Computed values

Calculations on monoclinic C12H11IN2S [Cc, #9] with r2SCAN+rVV10 yield a stiffness coefficient c11 of 18.4 GPa, a stiffness coefficient c12 of 6.7 GPa, a stiffness coefficient c13 of 9.1 GPa, a stiffness coefficient c22 of 27.5 GPa, a stiffness coefficient c23 of 6.7 GPa and a stiffness coefficient c33 of 14.9 GPa.
Calculations on orthorhombic Ni3SrB [Imma, #74] with r2SCAN meta-GGA yield a stiffness coefficient c44 of 52.3 GPa, a stiffness coefficient c55 of 76.4 GPa and a stiffness coefficient c66 of 43.4 GPa.
With r2SCAN meta-GGA, we obtain for monoclinic CdHgO2 [C2/m, #12] a stiffness coefficient c44 of 2.8 GPa, a stiffness coefficient c55 of 6.4 GPa, a stiffness coefficient c66 of 23.3 GPa, a stiffness coefficient c15 of 16.8 GPa, a stiffness coefficient c25 of 14.1 GPa and a stiffness coefficient c35 of 39.1 GPa.
Calculations on tetragonal GaAu4Ba2Si3 [P-4m2, #115] with r2SCAN meta-GGA yield a stiffness coefficient c11 of 131 GPa, a stiffness coefficient c12 of 46.6 GPa, a stiffness coefficient c13 of 65.5 GPa, a stiffness coefficient c33 of 117 GPa, a stiffness coefficient c44 of 51.3 GPa and a stiffness coefficient c66 of 29.3 GPa.
Calculations on CaP5 [P21/m] with r2SCAN meta-GGA yield a stiffness coefficient c11 of 45.5 GPa, a stiffness coefficient c12 of 33.3 GPa, a stiffness coefficient c13 of 22.6 GPa, a stiffness coefficient c22 of 129 GPa, a stiffness coefficient c23 of 21.4 GPa and a stiffness coefficient c33 of 128 GPa.
Calculations on orthorhombic MoTa2Zr [Immm, #71] with r2SCAN meta-GGA yield a stiffness coefficient c44 of 77.4 GPa, a stiffness coefficient c55 of 75.1 GPa and a stiffness coefficient c66 of 42.6 GPa.
With r2SCAN meta-GGA, we obtain for MgIrAsO6 [P-31c] a stiffness coefficient c11 of 335 GPa, a stiffness coefficient c12 of 154 GPa, a stiffness coefficient c13 of 72.0 GPa, a stiffness coefficient c33 of 163 GPa, a stiffness coefficient c44 of 63.9 GPa and a stiffness coefficient c15 of -1.8 GPa.
Calculations on La6RhGe2S14 [P1] with r2SCAN meta-GGA yield a stiffness coefficient c11 of 92.5 GPa, a stiffness coefficient c12 of 44.6 GPa, a stiffness coefficient c13 of 44.9 GPa, a stiffness coefficient c22 of 104 GPa, a stiffness coefficient c23 of 41.4 GPa and a stiffness coefficient c33 of 107 GPa.
Calculations on tetragonal Pt4YCa3 [I4/mmm, #139] with r2SCAN meta-GGA yield a stiffness coefficient c11 of 134 GPa, a stiffness coefficient c12 of 58.4 GPa, a stiffness coefficient c13 of 62.2 GPa, a stiffness coefficient c33 of 126 GPa, a stiffness coefficient c44 of 36.6 GPa and a stiffness coefficient c66 of 32.6 GPa.
With r2SCAN+rVV10, we obtain for monoclinic YLaSr2S4 [P2/m, #10] a stiffness coefficient c11 of 129 GPa, a stiffness coefficient c12 of 36.8 GPa, a stiffness coefficient c13 of 52.1 GPa, a stiffness coefficient c22 of 128 GPa, a stiffness coefficient c23 of 52.5 GPa and a stiffness coefficient c33 of 113 GPa.
Calculations on Tl2UF6 [Immm] with r2SCAN+U yield a stiffness coefficient c44 of 6.0 GPa, a stiffness coefficient c55 of 2.3 GPa and a stiffness coefficient c66 of 19.3 GPa.
Calculations on tetragonal Co4ErB4 [P42/nmc, #137] with r2SCAN meta-GGA yield a stiffness coefficient c11 of 444 GPa, a stiffness coefficient c12 of 158 GPa, a stiffness coefficient c13 of 117 GPa, a stiffness coefficient c33 of 491 GPa, a stiffness coefficient c44 of 75.0 GPa and a stiffness coefficient c66 of 153 GPa.